Formula; Symmetry; Functional; Result
SnZn3Ag12; P4/mmm; DFT (r2SCAN); "energy above hull 28 meV/atom; cohesive energy 2.62 eV/atom; states at Fermi level 0.26 per eV per atom; unenhanced Sommerfeld coefficient 9.8 mJ/(mol K²); density 9.79 g/cm³; formation energy with spin-orbit coupling 0.007 eV/atom"
CoLaCa2Sr; P4/mmm; DFT (r2SCAN); "energy above hull 119 meV/atom; cohesive energy 2.84 eV/atom; states at Fermi level 0.56 per eV per atom; unenhanced Sommerfeld coefficient 6.65 mJ/(mol K²); density 3.31 g/cm³"
Sr2Cu5Al5; Pmmm; DFT (r2SCAN); "energy above hull 48 meV/atom; cohesive energy 3.69 eV/atom; states at Fermi level 0.39 per eV per atom; unenhanced Sommerfeld coefficient 10.9 mJ/(mol K²); density 4.96 g/cm³"
AuRu3La6; P2_1/m; DFT (r2SCAN); "energy above hull 34 meV/atom; cohesive energy 4.98 eV/atom; states at Fermi level 0.64 per eV per atom; unenhanced Sommerfeld coefficient 15.1 mJ/(mol K²); density 7.68 g/cm³; formation energy with spin-orbit coupling -0.389 eV/atom"
SrCu7Zn5; Imm2; DFT (r2SCAN); "energy above hull 71 meV/atom; cohesive energy 2.87 eV/atom; states at Fermi level 0.31 per eV per atom; unenhanced Sommerfeld coefficient 9.6 mJ/(mol K²); density 7.61 g/cm³"
CoMn2Si; I4/mmm; DFT (r2SCAN); "energy above hull 52 meV/atom; cohesive energy 4.30 eV/atom; states at Fermi level 0.31 per eV per atom; unenhanced Sommerfeld coefficient 2.88 mJ/(mol K²); density 7.15 g/cm³"
DyZn5Al3; I4/mmm; DFT (r2SCAN); "energy above hull 14 meV/atom; states at Fermi level 0.21 per eV per atom; unenhanced Sommerfeld coefficient 4.50 mJ/(mol K²); density 6.42 g/cm³"
Rh3Ca2; Cmce; DFT (r2SCAN); "energy above hull 72 meV/atom; cohesive energy 4.45 eV/atom; states at Fermi level 0.60 per eV per atom; unenhanced Sommerfeld coefficient 7.05 mJ/(mol K²); density 6.36 g/cm³"
Ba2Zn2Al3; C2/m; DFT (r2SCAN); "energy above hull 63 meV/atom; cohesive energy 2.77 eV/atom; states at Fermi level 0.59 per eV per atom; unenhanced Sommerfeld coefficient 9.73 mJ/(mol K²); density 4.13 g/cm³"
Na2AcPaSe4; P2/m; r²SCAN+rVV10; "energy above hull 55 meV/atom; cohesive energy 4.68 eV/atom; states at Fermi level 0.28 per eV per atom; unenhanced Sommerfeld coefficient 5.28 mJ/(mol K²); density 6.08 g/cm³; formation energy with spin-orbit coupling -1.704 eV/atom"
Fe5Mn2V; I4/mmm; DFT (r2SCAN); "energy above hull 125 meV/atom; cohesive energy 4.26 eV/atom; states at Fermi level 0.71 per eV per atom; unenhanced Sommerfeld coefficient 13.44 mJ/(mol K²); density 7.39 g/cm³"
PtPdV2; P4/mmm; DFT (r2SCAN); "energy above hull 59 meV/atom; cohesive energy 5.22 eV/atom; states at Fermi level 0.91 per eV per atom; unenhanced Sommerfeld coefficient 8.56 mJ/(mol K²); density 11.79 g/cm³; formation energy with spin-orbit coupling -0.434 eV/atom"
Sn3AgPd4Ba2; P-4m2; DFT (r2SCAN); "energy above hull 21 meV/atom; cohesive energy 3.97 eV/atom; states at Fermi level 0.54 per eV per atom; unenhanced Sommerfeld coefficient 12.7 mJ/(mol K²); density 8.00 g/cm³; formation energy with spin-orbit coupling -0.653 eV/atom"
Ba4PdAg2; C2/m; DFT (r2SCAN); "energy above hull 30 meV/atom; cohesive energy 2.89 eV/atom; states at Fermi level 0.60 per eV per atom; unenhanced Sommerfeld coefficient 9.87 mJ/(mol K²); density 5.11 g/cm³"
In2AuPtLa; P4/nmm; DFT (r2SCAN); "energy above hull 41 meV/atom; cohesive energy 4.36 eV/atom; states at Fermi level 0.55 per eV per atom; unenhanced Sommerfeld coefficient 6.45 mJ/(mol K²); density 10.76 g/cm³; formation energy with spin-orbit coupling -0.794 eV/atom"
Hf3PdN; Cmcm; DFT (r2SCAN); "energy above hull 0.0 meV/atom; cohesive energy 6.74 eV/atom; states at Fermi level 0.43 per eV per atom; unenhanced Sommerfeld coefficient 5.10 mJ/(mol K²); density 13.25 g/cm³; formation energy with spin-orbit coupling -1.149 eV/atom"